Calculated properties

When BaLa₂CoS₅ [No. 140] (at 600 K) is calculated with r2SCAN, the median MFP of heat-carrying phonons is 8.7 nm, the median speed of heat-carrying phonons is 2.4 km/s and the median heat-carrier lifetime is 3.4 ps.
We ran r2SCAN+rVV10 on Rb2NpI6 [R-3] and found that its unsigned on-site spin magnetic moment (Np, w/ SOC) is 2.99 Bohr magnetons.
When cation-ordered rock salt lithium orthoniobate is calculated with r2SCAN, the electron DOS effective mass is 3.0 m_e, the CB effective density of states at 300 K is 1.3e+20 per cm³, the energy difference between the first and second conduction bands is 0.00 eV, the hole effective mass mh* is 9.4 m_e, the m*_DOS,h is 17 m_e and the effective density of states in the valence band at 300 K is 1.7e+21 per cm³.
When Mg₃Ga₂Br₈ [No. 12] is calculated with r2SCAN+rVV10, the energy spacing of the two uppermost valence bands is 0.30 eV.